Computed values

Be4SeS3 (I4mm) by DFT (LDA) (remark: doubtful: it includes the strain energy of another functional's geometry) => energy of mixing from BeSe and BeS in the P4/nmm structure 2.631 meV/atom